Simulation summary

V(110)/Al2O3(0001) (corundum structure) by r2SCAN+rVV10 → interfacial distance 1.92 Å
Pd(001)/La2O3(0001) (A-type sesquioxide type) by r2SCAN+rVV10 → interfacial distance 1.92 Å
Sc(0001)/Ga2O3(100) (β-gallia structure) by r2SCAN+rVV10 → interfacial distance 1.82 Å
Re(0001)/GaN(10−10) (wurtzite type) by r2SCAN+rVV10 → interfacial distance 1.76 Å
W(110) on LiCl(001) (rock salt structure) by r2SCAN+rVV10 → interfacial distance 2.88 Å
Re(0001)/ZnO(10−10) (wurtzite type) by r2SCAN+rVV10 → interfacial distance 1.41 Å
V(110) on ZrO2(210) (polar orthorhombic hafnia structure) by r2SCAN+rVV10 → interfacial distance 1.32 Å
Mo(110)/ZnGa2O4(001) (spinel type) by r2SCAN+rVV10 → interfacial distance 1.88 Å
Re(0001)/Al2SiO5(101) (andalusite type) by r2SCAN+rVV10 → interfacial distance 1.83 Å
Rh(001)/Y2O3(110) (bixbyite type) by r2SCAN+rVV10 → interfacial distance 2.22 Å
Ni(001)/LaGaO3(010) (orthorhombic perovskite type) by r2SCAN+rVV10 → interfacial distance 1.56 Å
Pt3Sn(111)/CaWO4(001) (scheelite type) by r2SCAN+rVV10 → interfacial distance 2.61 Å
Cu3Au(111)/LaAlO3(10−10) (rhombohedral perovskite type) by r2SCAN+rVV10 → interfacial distance 1.92 Å
Pd(111)/LiTaO3(10−10) (lithium niobate type) by r2SCAN+rVV10 → interfacial distance 1.91 Å
Re(0001)/CaF2(110) (fluorite type) by r2SCAN+rVV10 → interfacial distance 2.35 Å
Ag(111)/CaWO4(112) (scheelite type) by r2SCAN+rVV10 → interfacial distance 1.83 Å